With PBEsol, we obtain for CrWCu₈ (space group P2/m) a cell volume per atom of 11.9 Å³ per atom.
Calculations on SrAuAl (space group P4/nmm) with r²SCAN yield a lightness in the CIE L*a*b* color space of 81, a CIELAB a* of 0.00, a CIELAB yellow-blue coordinate b* of -5 and a CIELAB chroma of 5.
With DD-r2SCANH with spin-orbit coupling, we obtain for CdZn₂S₃ (space group Cc) an offset of the lowest direct gap above the band gap computed with DD-r²SCANH of 0.00 eV.
With r²SCAN, we obtain for CuGa₅S₈ (space group P-42m) a frequency of the strongest IR mode of 297 cm^-1, an integrated molar absorption coefficient of the strongest IR band of 899 km/mol, an infrared intensity sum of 4175 km/mol and a highest infrared-active longitudinal optical mode frequency of 398 cm^-1.
Calculations on P63/mcm Sc5Si3(10-10) on R-3m AgScO2(0001) with r2SCAN+rVV10 with HSE06 band edges (remark: this method failed a lab check: a barrier's change between two metals on one substrate) yield an electron barrier height of 1.08 eV and a hole barrier height of 2.44 eV.
With r²SCAN, we obtain for MgFe2Pd9 (space group P4/mmm) a modulus of rigidity of 59.6 GPa, an elastic modulus of 160 GPa, a Poisson ratio of 0.34, a D_calc of 10.3 g/cm³, an inverse volume compressibility of 168 GPa and a universal anisotropy index A^U of 1.1.
With r²SCAN, we obtain for Ba₂Ag₆Ga₃ (space group P-62m) a cell volume per atom of 23.7 Å³ per atom.
Calculations on the (031) surface of Hf2TaO2N (space group Amm2) with r²SCAN yield a surface energy γ of 2.01 J/m^2.
With r²SCAN, we obtain for K₃HSe₂O₈ (tripotassium hydrogen diselenate) (space group C2/c) an average QTAIM charge of K of 0.89 e, an average QTAIM charge of H of 0.63 e, an average QTAIM charge of Se of 2.93 e and an average QTAIM charge of O of -1.15 e.
With r2SCAN+rVV10, we obtain for BaSrNI (space group R-3m) an absolute value of eQV_zz/h at the strontium nucleus of 32.8 MHz, a max. NQR freq. (Sr) of 5.46 MHz, an EFG Vzz (N) of 0.96 ×10²¹ V/m², a (Vxx − Vyy)/Vzz at the N site of 0.00, an absolute value of eQV_zz/h at the nitrogen nucleus of 0.472 MHz and a max. NQR freq. (N) of 0.354 MHz.
Calculations on amorphous Ge47S32Se21 with r2SCAN+rVV10 (remark: a learned potential made the glass) yield a site-averaged Ge Born charge of 2.14 e, a site-averaged S Born charge of -2.00 e and a site-averaged Se Born charge of -1.80 e.
With r²SCAN, we obtain for Ca₃RhN₃ (space group Cmcm) an unscreened Drude ħω_p of 1.24 eV, a lowest bare plasma energy over all polarisations of 0.38 eV, a lowest volume plasmon energy Ep of 4.61 eV, a spectral width of the transmission window above the plasmon of 0.00 eV, an αs (opaque sample) of 73 % and a light transmittance τv of a 10 nm layer of 61 %.
Calculations on Cs₂BiCu₃F₁₁ (space group Cm) with r2SCAN+U yield an E(lowest collinear) − E(spin spiral) of 1.0 meV per magnetic atom and an angular deviation δθ from collinearity for the nearest twisted spin pair in the magnetic spiral of 77 deg.
Calculations on La₆P₂Te₃Se (space group C2/m) with r2SCAN+rVV10 yield a bulk modulus B of 68 GPa.
Calculations on FeH₁₀C₈O₁₂ (space group P-1) with r2SCAN+U+rVV10 (remark: has imaginary modes) yield a most imaginary phonon frequency of -719 cm^-1, a highest phonon frequency ω_max of 3499 cm^-1 and a highest longitudinal-optic mode frequency at the Brillouin zone centre of 3499 cm^-1.
Calculations on a Pm_Li center in Li₆NBr₃ (space group Ibca) (16f site at (0.18, 0.14, 0.69)) with r2SCAN with HSE06 band edges yield a ZPL position for hole capture by a center of charge +1 of 2.25 eV, a reorganisation energy λ for hole capture by a centre of charge +1 of 1.08 eV, a mean phonon energy of the q → q + 1 hole-capture transition with q = +1 of 36 meV, a classical activation barrier to radiationless hole capture at a centre of charge +1 of 0.32 eV, a PL band maximum ħω_max for radiative capture of a VBM hole in charge state +1 of 1.18 eV and a PL band width W(300 K) for hole capture by the +1 state of 0.60 eV.
With r²SCAN, we obtain for Nb₄C₃As (space group P6₃/mmc) an interband part of Im ε(ω) at a photon energy of 0.5 eV of 58, an interband part of Im ε(ω) at a photon energy of 0.75 eV of 44, an interband part of Im ε(ω) at a photon energy of 1 eV of 39, an interband part of Im ε(ω) at a photon energy of 1.25 eV of 42, an interband part of Im ε(ω) at a photon energy of 1.5 eV of 38 and an interband part of Im ε(ω) at a photon energy of 2 eV of 31.
With r2SCAN+rVV10, we obtain for Ac₃SnSe₂ (space group P-3m1) a bulk modulus B of 55 GPa.
With r²SCAN, we obtain for Mg₈Co (space group I4/mmm) a stiffness matrix element C11 of 47.0 GPa, a stiffness matrix element C12 of 38.3 GPa, a stiffness matrix element C13 of 37.3 GPa, a stiffness matrix element C33 of 58.4 GPa, a stiffness matrix element C44 of 51.4 GPa and a stiffness matrix element C66 of 48.2 GPa.
With PBEsol, we obtain for BaRhO₆Cl (space group P312) (remark: doubtful: two programs disagree under PBEsol) a calculated VBM–CBM gap of 0.74 eV.
With r2SCAN+rVV10, we obtain for Tl₂ReOCl₅ (space group I4mm) a calculated direct band gap of 1.07 eV and a calculated band gap with SOC of 0.78 eV.
With r²SCAN, we obtain for Zr₅CuIn₄ (space group P4/mmm) a ħω_p of 3.65 eV, an RMS Fermi velocity of 4.35 ×10⁵ m/s, a ρ0 × λ of 17.5 ×10⁻¹⁶ Ω m², a plasma frequency along the direction where it is lowest of 1.85 eV, a maximum plasma frequency of 4.27 eV and a best-axis ρλ of 13.2 ×10⁻¹⁶ Ω m².
Calculations on an O_Sb center in InAlSb₂ (space group P-4m2) with r2SCAN+rVV10 with HSE06 band edges yield a (+/-) defect level above the top of the valence band of 0.26 eV and a (+/-) defect level below the bottom of the conduction band of 1.00 eV.
Calculations on Cd2SeS (space group P-4m2) with r2SCAN+rVV10 yield an energy above hull (E_hull) of 7 meV per atom, a cohesion energy of 2.86 eV per atom and a D_calc of 5.23 g/cm³.
Calculations on Ir₂CuP₂Cl (space group I4/mmm) with r²SCAN yield a D_calc of 8.46 g/cm³, a cohesion energy of 4.91 eV per atom and a density of states at the Fermi level of 0.368 per eV per atom.
Calculations on Sc₂InN₃ (space group Immm) (+3% strain along the [100] axis, no transverse cell relaxation) with PBEsol yield a calculated smallest direct gap of 1.572 eV.
Calculations on ScPb (space group Cmcm) with N12 yield a wavenumber of the lowest-lying optical phonon at the Brillouin zone centre (negative if imaginary) of 33.75 cm^-1.
With HSE06+D3, we obtain for Al2Te2S3 (space group C2/m) (on the lattice of Ga2Te2S3) a calculated VBM–CBM gap of 1.26 eV.
With r²SCAN, we obtain for Ta2Ni21B6 (space group Fm-3m) a root-mean-square displacement of Ta along one axis at 0 K of 0.030 Å, a root-mean-square displacement of Ni along one axis at 0 K of 0.039 Å and a root-mean-square displacement of B along one axis at 0 K of 0.058 Å.
Calculations on Li₃Ca₂US₆ (space group C2/m) with r²SCAN yield an energy above hull (E_hull) of 0.0 meV per atom, a cohesion energy of 4.56 eV per atom, a D_calc of 3.54 g/cm³ and a formation enthalpy with spin-orbit coupling of -1.895 eV per atom.
With r²SCAN, we obtain for KSr₃PtO₆ (space group R-3c) a ħω_p of 0.89 eV, an RMS Fermi velocity of 1.15 ×10⁵ m/s, a ρ0 × λ of 76.2 ×10⁻¹⁶ Ω m², a plasma frequency along the direction where it is lowest of 0.79 eV, a maximum plasma frequency of 0.93 eV and a best-axis ρλ of 68.6 ×10⁻¹⁶ Ω m².
Calculations on the Ba₂In₂O₅(100)/InGaO₃(11-20) heterointerface with r2SCAN+rVV10 with HSE06 band edges yield an Ev(Ba₂In₂O₅) - Ev(InGaO₃) of 2.73 eV and an Ec(Ba₂In₂O₅) - Ec(InGaO₃) of 1.62 eV.